Calculated properties

Formula	Symmetry	System	Method	Remark	Result
BiO9Ru3	No. 158	(10-10) surface plane	r2SCAN+rVV10	-	surface energy per unit area 0.9 J/m2
SSeW	No. 8	-	r2SCAN+D3(BJ)	-	frequency of the highest optical mode at Γ in the computed cell 418.5 cm^-1
AlCu3La2	No. 194	(10-10) surface plane, 14.4 Å thick film	HSE06	doubtful: it includes the strain energy of another functional's geometry	surface energy per unit area 0.9 J/m2
tetragonal CuBSe2(110) on top of orthorhombic rubidium tetrachlorozincate (001)	-	-	r2SCAN+rVV10 with HSE06 band edges	-	VBM of CuBSe2 relative to Rb2ZnCl4 3.12 eV; CBM of CuBSe2 relative to Rb2ZnCl4 -0.50 eV
Rb2AgRhH6	P-3m1	-4.5% biaxial strain in the (0001) plane	mBEEF	-	V/N 15 A^3/atom
Sc5Te3	No. 162	In_Sc defect (5-fold site), sublattice concentration 1/30	TM	doubtful: it includes the strain energy of another functional's geometry	substitution energy E_sub 1.2 eV
As2CaCrO7	No. 14	-	r2SCAN+U	-	effective hole mass parallel to b 9.0 m_e; hole effective mass at 7° from the normal to the bc plane 20 m_e
Cu2S2SeSi	No. 44	S_Se defect, in the growth regime where the defect forms most readily	r2SCAN with HSE06 band edges	-	midgap formation energy 0.15 eV
CeCs3F6	No. 225	-	HSE06	-	calculated band gap 3.0 eV
MoRuGe	P-6m2	(11-20) surface, 8.4 Å film	r²SCAN	-	calculated band gap 0.0 eV
MnN2Ti2	No. 129	-	r²SCAN	-	magnetic moment 0.0 Bohr magnetons per atom
C3Si2Ta	No. 156	-	PBEsol	without LO-TO splitting	highest optical phonon frequency at Γ 785 cm^-1
AlCa2Pd2	No. 71	-	r²SCAN	-	interband imaginary permittivity ε″ at 3 eV 4.7; interband imaginary permittivity ε″ at 5 eV 4.3
AuP2Se3Y6	No. 12	-	r²SCAN	-	mean Bader atomic volume of yttrium 15.6 Å^3; mean Bader atomic volume of gold 35.4 Å^3; mean Bader atomic volume of phosphorus 31.0 Å^3; mean Bader atomic volume of selenium 32.3 Å^3
Au2CaPd3	No. 191	-	WC	doubtful: it includes the strain energy of another functional's geometry	E_form -0.4 eV per atom
N3ScY2	No. 164	electrons as charge carriers	r2SCAN + SOC	The undoped crystal's own electrons and holes change the coefficient by 10 μV/K or more up to 10¹⁸ per cm³ at 600 K and up to 10¹⁹ at 900 K, and the second set's often at heavier doping and lower temperature too. Those values hang on the gap, and on giving electrons and holes the same relaxation time. r2SCAN usually makes a gap too narrow. HSE06 gives these bands a gap of 0.98 eV	absolute Seebeck coefficient S(T = 300 K) at doping level N = 1e+18 cm⁻³ -441 uV/K; absolute Seebeck coefficient S(T = 300 K) at doping level N = 1e+19 cm⁻³ -248 uV/K; absolute Seebeck coefficient S(T = 300 K) at doping level N = 1e+20 cm⁻³ -90 uV/K; absolute Seebeck coefficient S(T = 300 K) at doping level N = 1e+21 cm⁻³ -23 uV/K